DFT results

AlRu₂Ni in F4̄3m, #216
functional: LDA
volume of the conventional unit cell (16 atoms): 202.2 Å³

FeZrP in Pnma, #62
functional: r2SCAN
volume of the conventional unit cell: 174.7 Å³
number of atoms in the cell: 12
volume per atom: 14.56 Å³

PtAgNaH₆ in P312, #149
functional: SevenNet-0 (machine-learned potential)
volume of the conventional unit cell: 98.27 Å³
number of atoms in the cell: 9

CsRbSe in P42/mmc
functional: r2SCAN
volume of the conventional unit cell: 282.7 Å³
number of formula units Z: 2
volume per atom: 47.12 Å³